Au5Sn with 4 of 20 Au atoms replaced by Fe and 2 of 4 Sn atoms by In was studied in r2SCAN (remark: it fails the test of stability), where its volume change on forming from the elements equals -3.30 %, its heat of formation equals 0.0104 eV/atom and its energy above competing phases equals 0.0902 eV/atom. AuAl2 with Pd on 3 of 7 Au sites and Sn on 3 of 14 Al sites was studied in r2SCAN (remark: it fails the test of stability), where its volume change on forming from the elements equals 5.86 %, its heat of formation equals -0.483 eV/atom and its energy above competing phases equals 0.060 eV/atom. PtBi2 with Pd on 3 of 8 Pt sites and In on 6 of 16 Bi sites was studied in r2SCAN (remark: it fails the test of stability), where its volume change on forming from the elements equals -5.24 %, its heat of formation equals -0.2903 eV/atom and its energy above competing phases equals 0.0888 eV/atom. Within r2SCAN, NiSb3 with 4 of 8 Ni atoms replaced by Zn and 7 of 24 Sb atoms by Pb (remark: it fails the test of stability) is found to have a volume change on forming from the elements of 1.16 %, a heat of formation of -0.000808 eV/atom and an energy above competing phases of 0.090 eV/atom. CuSn with Al on 3 of 10 Sn sites was studied in r2SCAN (remark: it fails the test of stability), where its volume change on forming from the elements equals -1.71 %, its heat of formation equals -0.0404 eV/atom and its energy above competing phases equals 0.088 eV/atom. Au5Sn with Zn on 2 of 4 Sn sites was studied in r2SCAN, where its volume change on forming from the elements equals -2.23 %, its heat of formation equals -0.0496 eV/atom and its energy above competing phases equals 0.033 eV/atom. Within r2SCAN, Au-alloyed AgIn2 (Au site fraction 1/8 on the Ag sublattice) is found to have a volume change on forming from the elements of -3.98 %, a heat of formation of -0.0646 eV/atom and an energy above competing phases of 0.012 eV/atom. Within r2SCAN, bulk Ni3Al is found to have a volume change on forming from the elements of -7.63 %, a heat of formation of -163.6 kJ/mol and an energy above competing phases of -20.0 kJ/mol. bulk Cu3Sb was studied in r2SCAN, where its volume change on forming from the elements equals -11.3 %, its heat of formation equals 38.76 kJ/mol, its energy above competing phases equals 38.8 kJ/mol, its Young's modulus equals 71.9 GPa, its bulk modulus equals 98 GPa and its shear modulus equals 26 GPa. Pt-alloyed NiAl3 (Pt site fraction 4/8 on the Ni sublattice) was studied in r2SCAN, where its volume change on forming from the elements equals 1.15 %, its heat of formation equals -0.549 eV/atom and its energy above competing phases equals 0.024 eV/atom. Within r2SCAN, Cu3Sn with Ni on 6 of 30 Cu sites and Bi on 2 of 10 Sn sites (remark: it fails the test of stability) is found to have a volume change on forming from the elements of -11.1 %, a heat of formation of -0.00129 eV/atom and an energy above competing phases of 0.086 eV/atom. Cu10Sn3 with 6 of 20 Cu atoms replaced by Zn and 3 of 6 Sn atoms by Ga was studied in r2SCAN, where its volume change on forming from the elements equals -7.61 %, its heat of formation equals -0.0288 eV/atom and its energy above competing phases equals 0.075 eV/atom. Within r2SCAN, Al-alloyed Ni3Sn2 (Al site fraction 2/8 on the Sn sublattice) is found to have a volume change on forming from the elements of -11.7 %, a heat of formation of -0.311 eV/atom and an energy above competing phases of 0.034 eV/atom. Ag-alloyed Au9In4 (Ag site fraction 7/36 on the Au sublattice) was studied in r2SCAN, where its volume change on forming from the elements equals -6.29 %, its heat of formation equals -0.1698 eV/atom and its energy above competing phases equals -0.0007 eV/atom. bulk CuAl2 was studied in r2SCAN, where its volume change on forming from the elements equals -0.16 %, its heat of formation equals -46.23 kJ/mol and its energy above competing phases equals 0.33 kJ/mol. Within r2SCAN, bulk Au5Zn8 is found to have a volume change on forming from the elements of -0.95 %, a heat of formation of -230.6 kJ/mol and an energy above competing phases of 22.4 kJ/mol.